Task: estimate the HSE06 result for a complex of an Al substitutional on Hf and a Si substitutional on Hf in ferroelectric orthorhombic HfO2 (remark: the host may rearrange around Al_Hf–Si_Hf(+1)).
Answer: defect magnetic moment μ in the q = +1 state 2 Bohr magnetons

Task: estimate the HSE06 with spin–orbit coupling result for n-type carriers in W2ZrO8 (P-3m1).
Answer: maximum S²σ/τ at 300 K 9.4 ×10¹⁰ W/(m K² s), maximum S²σ/τ at 600 K 28 ×10¹⁰ W/(m K² s) and maximum S²σ/τ at 900 K 46 ×10¹⁰ W/(m K² s)

Q: What does a model fitted to full electron-phonon transport (PBEsol, on bands fitted to HSE06's) give for Sc2Ba2O5 (Pbam)?
A: The maximum n-type power factor (direction-averaged, from a model fitted to full matrix elements) is 1.9 μW/(cm K²).

Q: What does r2SCAN give for InMgBa (Imm2)?
A: The mean Bader charge on barium atoms is 1.11 e, the mean Bader charge on magnesium atoms is 0.81 e and the mean Bader charge on indium atoms is -1.92 e.

Task: estimate the r2SCAN result for Al2S3 (R-3c) (at a temperature of 300 K).
Answer: κL along a 9.4 W/(m·K), b-axis lattice thermal conductivity 9.4 W/(m·K) and lattice thermal conductivity κl in the c direction 13 W/(m·K)

Task: estimate the HSE06 result for C9H24Ga2N2 (P2/c).
Answer: calculated smallest direct band-gap energy Eg,dir 6.17 eV and calculated Eg (with SOC) 6.12 eV

Q: What does r²SCAN with HSE06 band edges give for a N substitutional on S in AcSF (P4/nmm) (under the most favorable growth conditions for the defect) (remark: further charges may be stable)?
A: The defect formation energy of the 0 charge state for EF at the valence band edge is 2.18 eV and the defect formation energy of the -1 charge state for EF at the valence band edge is 3.78 eV.

Q: What does r²SCAN+rVV10 give for a film of Cu(111) on scheelite-structured CaMoO4(001)?
A: The interface spacing is 2.18 Å.

Task: estimate the r2SCAN result for Ni6CoFe (Cmcm).
Answer: calculated band gap Eg 0.00 eV

Task: estimate the r2SCAN result for Rh2YBa3O9 (P-3m1).
Answer: electronic density of states at the Fermi level N(EF) 0.32 per eV per atom

Task: estimate the HSE06 result for the (110) facet of chalcopyrite ZnGeSb2 (outermost layer ZnGeSb2, subsurface ZnGeSb2, from the bulk band edges).
Answer: conduction band minimum below the vacuum level 4.16 eV

Task: estimate the r²SCAN+rVV10 result for Cu4AgLi5 (Cmmm).
Answer: D(E) averaged from about 0.2 eV below to about 0.2 eV above EF 0.299 states/eV per atom

Task: estimate the r2SCAN result for IrCaB (Cmce).
Answer: average volume per atom 18.0 Å^3/atom

Task: estimate the r²SCAN0 result for CsAlO2 (Fd-3m).
Answer: net magnetic moment μ 0.00 μB per atom

Task: estimate the r2SCAN result for pyrochlore Pt2Tl2O7.
Answer: E_form -0.85 eV/atom

Q: What does r2SCAN give for Pt2FeZr (P4/mmm)?
A: The free-carrier plasma frequency is 4.12 eV, the √⟨v_F²⟩ is 5.24 ×10⁵ m/s, the figure of merit ρ0λ is 17.0 ×10⁻¹⁶ Ω m², the minimum plasma frequency is 3.85 eV, the highest plasma frequency ωp in any direction is 4.60 eV and the ρ0λ along the best axis is 15.3 ×10⁻¹⁶ Ω m².